Computed values

compound; space group; case; observed; method; remark; result
CoFe2Mn; I4/mmm; -; -; r2SCAN meta-GGA; metallic, and in good metals electrons carry most of the heat; "ratio of bulk to shear moduli (K/G) 1.76; longitudinal speed of sound 5.77 km s⁻¹; speed of sound (transverse waves) 3.28 km s⁻¹; average speed of sound 3.65 km s⁻¹; Debye temperature 478 K; minimum lattice thermal conductivity 1.3 W/m-K"
AgBa3I2; C2/m; -; -; r2SCAN+rVV10; -; average volume per atom 42.3 Å³ per atom
amorphous Hf86Zr14 oxide; -; -; -; r2SCAN meta-GGA; a learned potential made the glass; low-frequency dielectric constant 19.8
Bi2YbCaCs2; P-4m2; -; -; r2SCAN meta-GGA; -; band gap Eg neglecting spin-orbit coupling (r2SCAN) 0.17 eV
bcc Na; -; (111)-oriented surface, 9.6-Å-thick slab; Na (bcc, Im-3m): mean surface energy = 0.273 J/m² (polycrystal, ultrasonic measurement); WC; doubtful: it includes the strain energy of another functional's geometry; surface energy γ 0.26 J/m2
CdNbOF5·4H2O; P21; -; -; r2SCAN+U+rVV10; -; ΔEf -1.85 eV per atom
ScSAt; Pmmn; -; -; r2SCAN+rVV10; -; "number of electrons in occupied 3d states per Sc atom 1.6; number of electrons in occupied 3p states per S atom 4.8; band center ε_3p − E_VBM of occupied S states -2.99 eV; number of electrons in occupied 6p states per At atom 5.3; band center ε_6p − E_VBM of occupied At states -1.71 eV"
Hf5Al3N; P63/mcm; dilute Co solute; -; r2SCAN meta-GGA; it replaces Hf; "solution enthalpy at the solid solubility limit 0.62 eV; relaxation volume ΔV_rel -12.8 Å³ per solute atom; magnetic moment of the solute atom 1.3 Bohr magnetons"
CaSr2S3; P-3m1; conduction electrons; -; HSE06+SOC; -; "thermopower S with 1e+18 carriers/cm³ at 600 K -584 μV K⁻¹; thermopower S with 1e+19 carriers/cm³ at 600 K -387 μV K⁻¹; thermopower S with 1e+20 carriers/cm³ at 600 K -198 μV K⁻¹; thermopower S with 1e+21 carriers/cm³ at 600 K -61 μV K⁻¹"
CH4CsN3; Pnma; conduction electrons; -; HSE06+SOC; -; "peak τ-scaled power factor σS²/τ at 300 K 32 ×10¹⁰ W/(m K² s); peak τ-scaled power factor σS²/τ at 600 K 49 ×10¹⁰ W/(m K² s); peak τ-scaled power factor σS²/τ at 900 K 57 ×10¹⁰ W/(m K² s)"
IrRhLaO6; P-31c; -; -; r2SCAN meta-GGA; -; "number of electrons in occupied 5d states per Ir atom 6.3; band center ε_5d − E_VBM of occupied Ir states -4.56 eV; number of electrons in occupied 2p states per O atom 4.8; band center ε_2p − E_VBM of occupied O states -3.88 eV"
Ga6InAg; Pmm2; -; -; r2SCAN meta-GGA; -; "interband ε2 at 3 eV 11; interband ε2 at 5 eV 2.2"
ZrTe2At2; P-1; -; -; r2SCAN+rVV10; -; "average Bader volume per Zr atom 15.3 Å3; average Bader volume per Te atom 38.7 Å3; average Bader volume per At atom 46.5 Å3"
TaNbRh4Al6; I4/mmm; -; -; DFT-LDA; -; average volume per atom 14.0 Å³ per atom
La2ONAt; C2/m; -; -; r2SCAN+rVV10; -; "density of states effective mass for electrons 0.47 m0; CB effective density of states at 300 K 8e+18 cm⁻³; energy separation between the two lowest conduction bands 0.80 eV; effective mass of a hole (m*h) 6.3 m0; m*_DOS,h 11 m0; Nv at 300 K 8.6e+20 cm⁻³"
CuPbLi2F8; Cmmm; -; -; HSE06 hybrid DFT; -; "calculated minimum direct band gap 3.58 eV; calculated band gap with SOC 3.56 eV"